Q: What does r²SCAN give for TmCo3P2 (Pmmn)?
A: The per-atom electron population of the occupied Tm(5d) states is 2.4, the per-atom electron population of the occupied Co(3d) states is 7.9, the normalized first moment of the occupied Co 3d projected density of states about EF is -2.21 eV, the per-atom electron population of the occupied P(3p) states is 3.7 and the normalized first moment of the occupied P 3p projected density of states about EF is -5.23 eV.

Task: estimate the r2SCAN+rVV10 result for monoclinic Ag2Bi2K3Rb (Pm).
Answer: per-atom electron population of the occupied Rb(4p) states 6.0, normalized first moment of the occupied Rb 4p projected density of states about the VBM -11.88 eV, per-atom electron population of the occupied K(3p) states 6.0, normalized first moment of the occupied K 3p projected density of states about the VBM -14.68 eV, per-atom electron population of the occupied Ag(4d) states 9.9 and normalized first moment of the occupied Ag 4d projected density of states about the VBM -3.85 eV

Task: estimate the r2SCAN+rVV10 result for rhombohedral Br6CeTl2 (R-3).
Answer: per-atom electron population of the occupied Br(4p) states 5.3 and normalized first moment of the occupied Br 4p projected density of states about the VBM -1.25 eV

Q: What does r²SCAN give for monoclinic KO6SbTi2 (C2/c)?
A: The per-atom electron population of the occupied K(3p) states is 6.0, the normalized first moment of the occupied K 3p projected density of states about the VBM is -11.64 eV, the per-atom electron population of the occupied Ti(3d) states is 2.1, the normalized first moment of the occupied Ti 3d projected density of states about the VBM is -3.17 eV, the per-atom electron population of the occupied Sb(5s) states is 1.5 and the normalized first moment of the occupied Sb 5s projected density of states about the VBM is -5.54 eV.

Q: What does r²SCAN give for hexagonal BaGa2O4 (P63)?
A: The per-atom electron population of the occupied O(2p) states is 5.1 and the normalized first moment of the occupied O 2p projected density of states about the VBM is -1.53 eV.

Q: What does r2SCAN+rVV10 give for trigonal ordered CdTe0.2S0.8 (P3m1)?
A: The per-atom electron population of the occupied Cd(4d) states is 10, the normalized first moment of the occupied Cd 4d projected density of states about the VBM is -8.93 eV, the per-atom electron population of the occupied Te(5s) states is 1.9, the normalized first moment of the occupied Te 5s projected density of states about the VBM is -11.24 eV, the per-atom electron population of the occupied Te(5p) states is 5.1 and the normalized first moment of the occupied Te 5p projected density of states about the VBM is -2.44 eV.

Task: estimate the r2SCAN+U result for monoclinic CaNpO4Rb2 (P2/m).
Answer: per-atom electron population of the occupied Rb(4p) states 5.9, normalized first moment of the occupied Rb 4p projected density of states about the VBM -11.78 eV, per-atom electron population of the occupied Np(6d) states 1.5, normalized first moment of the occupied Np 6d projected density of states about the VBM -3.62 eV, per-atom electron population of the occupied Np(5f) states 3.8 and normalized first moment of the occupied Np 5f projected density of states about the VBM -1.03 eV

Task: estimate the r²SCAN result for triclinic BrMoNdO4 (P-1).
Answer: per-atom electron population of the occupied Br(4p) states 5.5 and normalized first moment of the occupied Br 4p projected density of states about the VBM -1.14 eV

Task: estimate the r²SCAN result for LaSc2Zn3 (P4/mmm).
Answer: per-atom electron population of the occupied Zn(3d) states 9.9 and normalized first moment of the occupied Zn 3d projected density of states about EF -7.21 eV

Q: What does r²SCAN give for rhombohedral In2Pd3Se2 (R-3m)?
A: The per-atom electron population of the occupied Se(4p) states is 4.3 and the normalized first moment of the occupied Se 4p projected density of states about EF is -3.84 eV.

Task: estimate the r²SCAN result for orthorhombic BaGa3LaO7 (Cmm2).
Answer: per-atom electron population of the occupied Ba(5p) states 5.9, normalized first moment of the occupied Ba 5p projected density of states about the VBM -9.82 eV, per-atom electron population of the occupied La(5d) states 1.1, normalized first moment of the occupied La 5d projected density of states about the VBM -1.98 eV, per-atom electron population of the occupied La(4f) states 0.2 and normalized first moment of the occupied La 4f projected density of states about the VBM -1.15 eV

Task: estimate the r2SCAN+U+rVV10 result for triclinic Br6CuInRb (P1).
Answer: per-atom electron population of the occupied In(5p) states 1.5, per-atom electron population of the occupied Br(4p) states 5.4 and normalized first moment of the occupied Br 4p projected density of states about the VBM -1.62 eV

Task: estimate the r²SCAN result for hexagonal Mn12P7Y2 (P-6).
Answer: per-atom electron population of the occupied Y(4d) states 2.4, normalized first moment of the occupied Y 4d projected density of states about EF -3.28 eV, per-atom electron population of the occupied Mn(3d) states 5.8, normalized first moment of the occupied Mn 3d projected density of states about EF -2.78 eV, per-atom electron population of the occupied P(3p) states 4.0 and normalized first moment of the occupied P 3p projected density of states about EF -4.78 eV

Q: What does r2SCAN+rVV10 give for monoclinic C4H12N6NiS2 (P21/c)?
A: The per-atom electron population of the occupied Ni(3d) states is 8.7, the normalized first moment of the occupied Ni 3d projected density of states about the VBM is -1.15 eV, the per-atom electron population of the occupied C(2p) states is 2.5, the normalized first moment of the occupied C 2p projected density of states about the VBM is -6.27 eV, the per-atom electron population of the occupied N(2p) states is 3.6 and the normalized first moment of the occupied N 2p projected density of states about the VBM is -5.85 eV.

Task: estimate the r²SCAN result for monoclinic Au5Mn2Pd5 (C2/m).
Answer: per-atom electron population of the occupied Mn(3d) states 5.4, normalized first moment of the occupied Mn 3d projected density of states about EF -3.29 eV, per-atom electron population of the occupied Pd(4d) states 9.4, normalized first moment of the occupied Pd 4d projected density of states about EF -2.43 eV, per-atom electron population of the occupied Au(5d) states 9.7 and normalized first moment of the occupied Au 5d projected density of states about EF -4.52 eV

Q: What does r²SCAN give for monoclinic AlO8RbTi3 (Cm)?
A: The per-atom electron population of the occupied O(2p) states is 5.0 and the normalized first moment of the occupied O 2p projected density of states about the VBM is -2.33 eV.

Q: What does r²SCAN give for tetragonal AlGeTi (P4/nmm)?
A: The per-atom electron population of the occupied Ti(3d) states is 3.0, the normalized first moment of the occupied Ti 3d projected density of states about EF is -1.48 eV, the per-atom electron population of the occupied Al(3p) states is 1.9, the normalized first moment of the occupied Al 3p projected density of states about EF is -4.09 eV, the per-atom electron population of the occupied Ge(4s) states is 1.3 and the normalized first moment of the occupied Ge 4s projected density of states about EF is -8.85 eV.

Task: estimate the r²SCAN result for tetragonal GaIn2Sc (P4/mmm).
Answer: per-atom electron population of the occupied Sc(3d) states 2.0, normalized first moment of the occupied Sc 3d projected density of states about EF -1.89 eV, per-atom electron population of the occupied In(5s) states 1.1, normalized first moment of the occupied In 5s projected density of states about EF -5.84 eV, per-atom electron population of the occupied In(5p) states 2.1 and normalized first moment of the occupied In 5p projected density of states about EF -3.72 eV

Task: estimate the r²SCAN result for orthorhombic PdRh3Sn2 (Cmmm).
Answer: per-atom electron population of the occupied Rh(4d) states 8.5, normalized first moment of the occupied Rh 4d projected density of states about EF -2.39 eV, per-atom electron population of the occupied Pd(4d) states 9.3, normalized first moment of the occupied Pd 4d projected density of states about EF -2.90 eV, per-atom electron population of the occupied Sn(5s) states 1.3 and normalized first moment of the occupied Sn 5s projected density of states about EF -8.49 eV

Task: estimate the r²SCAN result for trigonal Cu2LaMgSi2 (P-3m1).
Answer: per-atom electron population of the occupied Si(3p) states 3.5 and normalized first moment of the occupied Si 3p projected density of states about EF -2.79 eV

Task: estimate the r²SCAN result for Y4Au3Ga (Pmm2).
Answer: per-atom electron population of the occupied Y(4d) states 2.0, normalized first moment of the occupied Y 4d projected density of states about EF -2.22 eV, per-atom electron population of the occupied Au(5d) states 9.5, normalized first moment of the occupied Au 5d projected density of states about EF -5.13 eV, per-atom electron population of the occupied Ga(4s) states 1.2 and normalized first moment of the occupied Ga 4s projected density of states about EF -6.21 eV

Task: estimate the r²SCAN result for hexagonal AlCoNb (P-62m).
Answer: per-atom electron population of the occupied Nb(4d) states 4.4, normalized first moment of the occupied Nb 4d projected density of states about EF -2.67 eV, per-atom electron population of the occupied Co(3d) states 7.8, normalized first moment of the occupied Co 3d projected density of states about EF -2.32 eV, per-atom electron population of the occupied Al(3p) states 2.3 and normalized first moment of the occupied Al 3p projected density of states about EF -3.41 eV

Q: What does r²SCAN give for orthorhombic CsHfNaO3 (Cmcm)?
A: The per-atom electron population of the occupied Cs(5p) states is 5.9, the normalized first moment of the occupied Cs 5p projected density of states about the VBM is -6.98 eV, the per-atom electron population of the occupied Hf(5d) states is 1.9, the normalized first moment of the occupied Hf 5d projected density of states about the VBM is -2.28 eV, the per-atom electron population of the occupied O(2p) states is 5.1 and the normalized first moment of the occupied O 2p projected density of states about the VBM is -1.44 eV.

Q: What does r²SCAN give for tetragonal BiRh4Sb3Sr2 (P-4m2)?
A: The per-atom electron population of the occupied Sb(5s) states is 1.6, the normalized first moment of the occupied Sb 5s projected density of states about EF is -10.07 eV, the per-atom electron population of the occupied Sb(5p) states is 3.6 and the normalized first moment of the occupied Sb 5p projected density of states about EF is -3.67 eV.